DFT results

Crystal; Space group; System; Theory; Result; experimental value
As2PSSc4; P2/m; -; DFT-r2SCAN; "energy above hull 8 meV/atom; cohesive energy 5.31 eV/atom; states at Fermi level 0.23 per eV per atom; unenhanced Sommerfeld coefficient 4.24 mJ/(mol K²); density 4.21 g/cm³"; -
Pd8Pt2Ga intermetallic; C2/m; -; DFT-r2SCAN; "energy above hull 10 meV/atom; cohesive energy 4.47 eV/atom; states at Fermi level 1.26 per eV per atom; unenhanced Sommerfeld coefficient 32.7 mJ/(mol K²); density 13.34 g/cm³; formation energy with spin-orbit coupling -0.201 eV/atom"; -
barium yttrium rhenium oxide Ba2YReO6; Fm-3m; -; DFT-r2SCAN; "energy above hull 0.0 meV/atom; cohesive energy 6.20 eV/atom; states at Fermi level 0.40 per eV per atom; unenhanced Sommerfeld coefficient 9.5 mJ/(mol K²); density 7.28 g/cm³; formation energy with spin-orbit coupling -2.922 eV/atom"; -
Y3In4 intermetallic; Immm; -; DFT-r2SCAN; "energy above hull 48 meV/atom; cohesive energy 3.71 eV/atom; states at Fermi level 0.50 per eV per atom; unenhanced Sommerfeld coefficient 8.26 mJ/(mol K²); density 6.50 g/cm³"; -
yttrium cobalt telluride Y3CoTe; P2_1/m; -; PBEsol+DMFT; electronic heat capacity coefficient γ 7.785 mJ/(mol K²); -
strontium manganese nitride SrMn2N3; Cmcm; biaxially strained by -1.5% in the (010) plane; PBEsol+DMFT; electronic heat capacity coefficient γ 26.850 mJ/(mol K²); -
B27-titanium monoboride (TiB); -; -; DFT-PBEsol; "mean linear thermal expansion coefficient at 300 K 5.643 10⁻⁶/K; mean Grüneisen parameter at 300 K 1.292; heat capacity at constant pressure at 300 K 36.02 J/(mol K); entropy at 298.15 K 27.46 J/(mol K)"; linear thermal expansion coefficient = 8.6 10⁻⁶/K, standard entropy = 24.24 J/(mol K) (298 K)
L12 TiCo3; Pm-3m; +2.4% biaxial strain in the (110) plane; PBEsol+DMFT; electronic heat capacity coefficient γ 26.980 mJ/(mol K²); -